| Crystal | Symmetry | Functional | Remark | Result |
|---|---|---|---|---|
| orthorhombic K2CoVF8 | Cmme, #67 | DFT-r2SCAN | another spin order may be lower | total magnetic moment 4.33 μB/formula unit |
| trigonal ThCu2Sb2 | P-3m1, #164 | DFT-r2SCAN | - | net moment 0.00 μB/formula unit |